* rhombohedral barium titanate in R3m, No. 160: MACE-MPA-0+D3(BJ) (machine-learned potential) volume of the unit cell (hexagonal axes, Z = 3) 196.6 Å³, volume per atom 13.11 Å³
* PbGe9 in I-4m2, No. 119: HISS cell volume 479.0 Å³, number of formula units Z 2
* Al3NP2 in Imm2, No. 44: DFT-LDA unit cell volume (Z = 2) 193.6 Å³, volume per atom 16.14 Å³
* AuRuBa2 in R3m, No. 160: PET-OMat-S (machine-learned potential) unit cell volume (hexagonal axes) 481.0 Å³, number of atoms in the cell 12, volume per atom 40.09 Å³
* Bi4Ca12SrSe2Br10 in I4/mmm, No. 139: DFT (r2SCAN) cell volume V (Z = 2) 1893 Å³, volume per atom 32.63 Å³
* Bi3Mg4Cs in P4/mmm, No. 123: HSE03 unit cell volume (8 atoms) 272.6 Å³
* HfTi2BaO6 in P4/mmm, No. 123: DFT (PBEsol) unit cell volume 116.2 Å³, number of atoms in the cell 10
* GaCrO4 in C2/m: DFT (r2SCAN) unit-cell volume 283.4 Å³, number of formula units Z 4, volume per atom 11.81 Å³
* Hg5MgSe4Te2 in P3m1, No. 156: SG4 unit cell volume 364.8 Å³, number of formula units Z 1
* BiBaS3 in Pm-3m, No. 221: hybrid DFT (HSE06) volume of the unit cell (5 atoms) 140.1 Å³
* Pt3Ni6LaCa2 in R-3m, No. 166: DFT (r2SCAN) unit-cell volume (hexagonal axes, 36 atoms) 578.9 Å³, volume per atom 16.08 Å³
* C18H16N2 in P2_1/c, No. 14: r2SCAN+rVV10 unit cell volume (72 atoms) 636.5 Å³
* Bi2CuAgBa in P4/nmm, No. 129: DFT (r2SCAN) conventional cell volume 272.9 Å³, number of atoms in the cell 10
* δ-titanium hydride in Fm-3m, No. 225: DFT (PBEsol) cell volume V (12 atoms) 83.80 Å³
* CuAg2AsSe4 in I-4, No. 82: SevenNet-0 (machine-learned potential) unit cell volume 402.7 Å³, number of atoms in the cell 16, volume per atom 25.17 Å³
* AuLiCu2 in P4/mmm: hybrid DFT (HSE06) unit cell volume (Z = 1) 53.90 Å³, volume per atom 13.47 Å³
* FrK5Br6 in C2/m: r2SCAN+rVV10 cell volume V (24 atoms) 901.0 Å³, volume per atom 37.54 Å³
* RuMgY2C in P4/mmm, No. 123: DFT (r2SCAN) unit cell volume (Z = 1) 99.35 Å³
* Ge7C in P3m1: DFT-LDA volume of the unit cell 156.8 Å³, number of atoms in the cell 8
* 3R-molybdenum diselenide: r2SCAN+D3(BJ) cell volume (hexagonal axes, Z = 3) 184.1 Å³, volume per atom 20.45 Å³
* Pu2Cs3Cl7 in I4/mmm, No. 139: r2SCAN+rVV10 unit-cell volume (Z = 2) 862.6 Å³, volume per atom 35.94 Å³
* ThCl2F2 in P2_1/m, No. 11: r2SCAN+rVV10 cell volume (10 atoms) 196.3 Å³
* SnHgS2 in R3m: PBE0 unit-cell volume (hexagonal axes, Z = 3) 320.0 Å³
* CoPtNiSi3 in R3m: SG4 volume of the conventional unit cell (hexagonal axes) 240.3 Å³, number of formula units Z 3